With PET-OMat-S (machine-learned potential), we obtain for GaIn$_{2}$NAs$_{2}$ (Imm2) a volume of the conventional unit cell of 268.5 Å³ and a number of atoms in the cell of 12.
With DFT (r2SCAN), we obtain for Al$_{4}$Ru$_{3}$Fe (P4/mmm) a unit-cell volume of 105.4 Å³ and a number of formula units Z of 1.
With HSE06+D3(BJ), we obtain for 1T-hafnium ditelluride a cell volume V of 84.21 Å³, a number of atoms in the cell of 3 and a volume per atom of 28.07 Å³.
With DFT (PBEsol), we obtain for SnGe$_{4}$Pb$_{7}$ (P3m1) a cell volume (12 atoms) of 327.6 Å³.
With r2SCAN+rVV10, we obtain for Ni$_{2}$Sb$_{2}$Se$_{5}$ (P2/m) a conventional cell volume of 198.3 Å³, a number of atoms in the cell of 9 and a volume per atom of 22.03 Å³.
With PET-OMat-S (machine-learned potential), we obtain for Sn$_{4}$S$_{7}$Se (R3m) a unit cell volume (hexagonal axes) of 888.1 Å³ and a number of formula units Z of 3.
Calculations on InPdCa$_{4}$ (C2/c) with DFT (r2SCAN) yield a volume of the conventional unit cell (Z = 4) of 731.5 Å³.
Calculations on CdCu$_{2}$SiSe$_{3}$Te (Cm) with MACE-MPA-0 (machine-learned potential) yield a cell volume V (Z = 2) of 393.7 Å³ and a volume per atom of 24.60 Å³.
Calculations on CdLaSr (I4/mmm) with DFT (r2SCAN) yield a cell volume of 453.0 Å³, a number of formula units Z of 4 and a volume per atom of 37.75 Å³.
With DFT (PBE), we obtain for SrRuN2 (P4/nmm) a cell volume V (Z = 2) of 116.7 Å³.
With BEEF-vdW, we obtain for Pd$_{4}$Nb (I4/m) a unit-cell volume of 158.9 Å³ and a number of atoms in the cell of 10.
With DFT (PBEsol), we obtain for Mn$_{3}$HgS$_{2}$Te$_{2}$ (R3m) a cell volume (hexagonal axes, Z = 3) of 625.0 Å³.
Calculations on LiAgIn2S4 (I-4) with PET-OMat-S (machine-learned potential) yield a volume of the unit cell (Z = 2) of 388.4 Å³.
Calculations on C14 Cr$_{2}$Ti (P6$_{3}$/mmc) with SCAN yield a unit-cell volume (12 atoms) of 157.6 Å³ and a volume per atom of 13.13 Å³.
Calculations on TaRuBa$_{2}$O$_{6}$ (Fm$\bar{3}$m) with CHGNet 0.3.0 (machine-learned potential) yield a unit-cell volume (40 atoms) of 554.4 Å³.
Calculations on ZnPb$_{4}$SeTe$_{4}$ (R3m) with PET-MAD-S 1.6 (machine-learned potential) yield a unit cell volume (hexagonal axes, Z = 3) of 974.5 Å³.
Calculations on Au$_{2}$Sr$_{5}$O$_{8}$ (I4/mmm) with DFT (r2SCAN) yield a conventional cell volume (Z = 2) of 453.9 Å³.
With LAK, we obtain for Bi$_{2}$CuAgO$_{2}$Se$_{2}$ (P$\bar{4}$m2) a unit-cell volume (Z = 1) of 155.7 Å³.
Calculations on AuCu$_{3}$Sc$_{4}$ (Pmmm) with DFT (r2SCAN) yield a unit cell volume of 140.9 Å³, a number of atoms in the cell of 8 and a volume per atom of 17.61 Å³.
With DFT (PBEsol), we obtain for PbCdRb$_{2}$Te$_{4}$ (P4/nbm) a conventional cell volume (16 atoms) of 564.0 Å³.
Calculations on HfTi3Si3Ge (Pm) with DFT (r2SCAN) yield a unit cell volume of 125.0 Å³ and a number of atoms in the cell of 8.
Calculations on Ni5GeSi (P4/mmm) with DFT (r2SCAN) yield a unit cell volume of 80.38 Å³, a number of formula units Z of 1 and a volume per atom of 11.48 Å³.
Calculations on Gd$_{5}$Si$_{3}$ (P6$_{3}$/mcm) with hybrid DFT (HSE06) yield a unit cell volume of 410.4 Å³ and a number of atoms in the cell of 16.
Calculations on TaLi$_{8}$O$_{6}$ (P$\bar{1}$) with DFT (r2SCAN) yield a unit cell volume (Z = 1) of 129.5 Å³.
Calculations on PtI2Br (C2/c) with MACE-MPA-0 (machine-learned potential) yield a cell volume V (32 atoms) of 1129 Å³.
With DFT (r2SCAN), we obtain for Cu7Se4 (Pnma) a volume of the unit cell of 759.0 Å³, a number of atoms in the cell of 44 and a volume per atom of 17.25 Å³.
Calculations on SrSn2TeS2 (C2) with DFT (r2SCAN) yield a volume of the conventional unit cell of 342.9 Å³ and a number of atoms in the cell of 12.
With SevenNet-l3i5 (machine-learned potential), we obtain for CdGeAs2 (Fdd2) a volume of the conventional unit cell of 844.2 Å³, a number of atoms in the cell of 32 and a volume per atom of 26.38 Å³.
Calculations on Pb$_{5}$Ge$_{6}$C (Pm) with PET-OMAD-S (machine-learned potential) (remark: doubtful: it relaxed to a cell whose proportions differ from the given one's by over 8%) yield a volume of the unit cell of 296.0 Å³ and a number of atoms in the cell of 12.
With DFT (PBE), we obtain for MnCaSe$_{3}$ (I4/m) (remark: not the ground state) a unit cell volume (20 atoms) of 448.1 Å³ and a volume per atom of 22.40 Å³.
Calculations on Ta$_{4}$FeS$_{8}$ (P6$_{3}$/mmc) with r2SCAN+rVV10 yield a unit-cell volume of 463.3 Å³, a number of formula units Z of 2 and a volume per atom of 17.82 Å³.
With PET-OMAD-S+D3(BJ) (machine-learned potential), we obtain for TaInCl$_{8}$ (P2) a conventional cell volume of 252.3 Å³ and a number of formula units Z of 1.